When the interface of AlGaN (Al fraction 0.5625) with AlGaN (Al fraction 0.1875), (0001) orientation, at the in-plane lattice constant of GaN is calculated with HSE06+SOC (remark: this method failed a lab check: barrier for holes), the valence band offset (first layer relative to the second layer) is -0.205 eV.
When Ca1 N2 Si2 Sr1 (space group P21/m, no. 11) is calculated with r2SCAN meta-GGA, the formation energy per atom is -0.90 eV/atom.
We ran r2SCAN meta-GGA on Ag2 Cu1 Sc1 (space group I-4m2, no. 119) (remark: metallic, and in good metals electrons carry most of the heat) and found that its bulk-to-shear modulus ratio is 2.77, its compressional wave velocity is 4.40 km/s, its sound velocity v_T (shear mode) is 2.17 km/s, its average sound speed v_avg is 2.44 km/s, its Debye temperature is 284 K and its minimum phonon thermal conductivity is 0.74 W/(m K).
We ran r2SCAN meta-GGA on Br1 Cu6 O8 Y1 (space group Fm-3m, no. 225) and found that its total magnetic moment per atom is 0.12 μB/atom.